Simulation summary

tetragonal lead iron tantalate (P4/mmm) was studied in r²SCAN (remark: not the ground state), where its net magnetic moment equals 4.89 μB per formula unit.

Within r²SCAN, double perovskite Ba2CaO6Te is found to have a net magnetic moment of 0.00 μB per formula unit.